Task: estimate the r2SCAN result for KSr(BH4)3 in Pna2_1.
Answer: barrier height for polarisation switching, upper bound 209 meV atom⁻¹, upper bound on the polar well depth 134 meV atom⁻¹ and energy of the nonpolar reference structure relative to the polar phase 134 meV atom⁻¹

Task: estimate the r2SCAN result for betaII-Li2ZnSiO4.
Answer: barrier height for polarisation switching, upper bound 166 meV atom⁻¹, upper bound on the polar well depth 166 meV atom⁻¹ and energy of the nonpolar reference structure relative to the polar phase 166 meV atom⁻¹